Ti4LiCu in Cmmm / HSE06 / conventional cell volume (Z = 2) 190.1 Å³
bulk Janus 2H-MoSSe / PET-MAD-S 1.6+D3(BJ) (machine-learned potential) / conventional cell volume (Z = 2) 114.8 Å³ / volume per atom 19.13 Å³
CrCoMgS$_{4}$ in Imma / r2SCAN / conventional cell volume (Z = 4) 496.4 Å³
Y$_{2}$Ba$_{2}$O$_{4}$IBr in P4mm / PBEsol / conventional cell volume (20 atoms) 452.4 Å³ / volume per atom 22.62 Å³
MnBeF$_{4}$ in I4$_{1}$/amd / r2SCAN+U / conventional cell volume (24 atoms) 257.8 Å³ / volume per atom 10.74 Å³
tetragonal urea (CH$_{4}$ON$_{2}$) / r2SCAN / conventional cell volume 145.3 Å³ / number of atoms in the cell 16
Lu$_{3}$As$_{2}$Se in P$\bar{3}$m1 / r2SCAN / conventional cell volume 136.7 Å³ / number of formula units Z 1 / volume per atom 22.79 Å³
Fe$_{4}$Ti$_{3}$P$_{8}$ in P$\bar{3}$m1 / r2SCAN+rVV10 / conventional cell volume (15 atoms) 220.2 Å³
Au3Ag2In in P-6m2 / PBEsol / conventional cell volume (6 atoms) 106.3 Å³ / volume per atom 17.72 Å³
VP$_{4}$ in C2/c / HSE06 / conventional cell volume (20 atoms) 306.8 Å³
Cs2PbCdBr3Cl3 in Pmmm / SevenNet-0 (machine-learned potential) / conventional cell volume 367.2 Å³ / number of atoms in the cell 10
La2Pd2Cd in P4/mbm / PET-MAD-S 1.6 (machine-learned potential) / conventional cell volume (Z = 2) 247.2 Å³
TiTl$_{2}$Br$_{6}$ in C2/m / PET-MAD-S 1.6 (machine-learned potential) / conventional cell volume (Z = 2) 559.9 Å³ / volume per atom 31.10 Å³
C15 NbCr2 in Fd-3m / HSE06+D3 / conventional cell volume (Z = 8) 312.7 Å³
SnIr$_{2}$Mn in Fm$\bar{3}$m / MS-PBEl / conventional cell volume 245.9 Å³ / number of formula units Z 4
IrW$_{3}$ in Pm$\bar{3}$n / r2SCAN / conventional cell volume (8 atoms) 124.2 Å³
Al$_{2}$GaSb$_{3}$ in P3m1 / r2SCAN / conventional cell volume (Z = 1) 176.0 Å³ / volume per atom 29.34 Å³
half-Heusler SnPtTi in F$\bar{4}$3m / rev-vdW-DF2 / conventional cell volume (12 atoms) 237.7 Å³
NiTaO4 in I41md / r2SCAN+U / conventional cell volume (Z = 4) 257.5 Å³
Mg$_{2}$GeO$_{4}$ in Pbam / MS-PBEl / conventional cell volume (Z = 2) 138.9 Å³
GaAlZnSe$_{2}$STe in P1 / optB88-vdW / conventional cell volume 178.3 Å³ / number of atoms in the cell 7
Hg6Cu in R-3m / r2SCAN / conventional cell volume (hexagonal axes, Z = 3) 480.7 Å³
HfSiC$_{2}$ in P6$_{3}$mc / PBEsol / conventional cell volume 103.8 Å³ / number of formula units Z 2 / volume per atom 12.98 Å³
NbSTe in P$\bar{6}$m2 / r2SCAN+D3(BJ) / conventional cell volume 136.4 Å³ / number of formula units Z 2